MgNb3Co8 (P3m1) / DFT-r2SCAN / formation energy relative to the convex hull: 18 meV/atom / cohesive energy E_c: 4.95 eV/atom / electronic density of states at the Fermi level N(E_F): 0.98 per eV per atom / Sommerfeld constant without mass enhancement: 27.7 mJ/(mol K²) / ρ: 8.24 g/cm^3
D022 VPd3 (#139), +2% biaxial strain in the (001) plane, other dimensions held / PBEsol+DMFT / electronic specific heat coefficient C_el/T: 19.064 mJ/(mol K²)
Ir2HfAl (#123) / DFT-r2SCAN / formation energy relative to the convex hull: 40 meV/atom / cohesive energy E_c: 7.08 eV/atom / electronic density of states at the Fermi level N(E_F): 0.33 per eV per atom / Sommerfeld constant without mass enhancement: 3.16 mJ/(mol K²) / ρ: 15.98 g/cm^3 / SOC-corrected formation energy: -1.015 eV/atom
Ba2NiZn (R3m) / r2SCAN+DMFT at 600 K with a fixed double counting / magnetic-ion share of the DMFT DOS at the gap edge where that share is smaller (0 if gapless or if a wide band sets the gap): 0.00 % / electronic heat capacity coefficient by DMFT: 5.40 mJ/(mol K²)
CrFe2As6 (#10) / DFT-r2SCAN / formation energy relative to the convex hull: 20 meV/atom / cohesive energy E_c: 3.50 eV/atom / electronic density of states at the Fermi level N(E_F): 0.27 per eV per atom / Sommerfeld constant without mass enhancement: 5.85 mJ/(mol K²) / ρ: 7.06 g/cm^3
amorphous Zr50Al28Hf16Nb6 oxide / r2SCAN+rVV10 (remark: a learned potential made the glass) / phonon entropy at 300 K: 2.10 k_B per atom / ZPE: 74.1 meV/atom
Ti6PdAu (#200) / PBEsol, quasi-harmonic to first order, at constant pressure, with the electrons' part, if any / molar heat capacity C_p at 300 K using the PBEsol functional: 196.0 J/(mol K)
LaRu2Al2B (P4/mmm) / DFT-r2SCAN / formation energy relative to the convex hull: 0.0 meV/atom / cohesive energy E_c: 5.67 eV/atom / electronic density of states at the Fermi level N(E_F): 0.32 per eV per atom / Sommerfeld constant without mass enhancement: 4.56 mJ/(mol K²) / ρ: 6.68 g/cm^3
Y2SiO4(CO3) (#2) / DFT-r2SCAN / C_v(50 K): 21 J/(mol K) / C_v(100 K): 70 J/(mol K) / C_v(200 K): 140 J/(mol K) / C_v(298 K): 179 J/(mol K) / C_v(600 K): 235 J/(mol K) / C_v(1000 K): 257 J/(mol K)
ZrCu2Zn20 (#227) / DFT-r2SCAN / formation energy relative to the convex hull: 0.0 meV/atom / cohesive energy E_c: 1.99 eV/atom / electronic density of states at the Fermi level N(E_F): 0.30 per eV per atom / Sommerfeld constant without mass enhancement: 16.3 mJ/(mol K²) / ρ: 7.73 g/cm^3
SrCo3Ga2 (#191) / PBEsol+DMFT / electronic specific heat coefficient C_el/T: 53.244 mJ/(mol K²)
praseodymium stannate (Pr2Sn2O7) (#227) / DFT-r2SCAN / S_vib(50 K): 15 J/(mol K) / S_vib(100 K): 57 J/(mol K) / S_vib(200 K): 148 J/(mol K) / S_vib(298 K): 228 J/(mol K) / S_vib(600 K): 395 J/(mol K) / S_vib(1000 K): 529 J/(mol K)